DFT results

tetragonal LiNaS [P4/nmm] | PBEsol+D3(BJ) | energy of formation -1.4 eV per atom
Nb3Tc [Fm-3m] | r²SCAN | energy of formation -0.2 eV per atom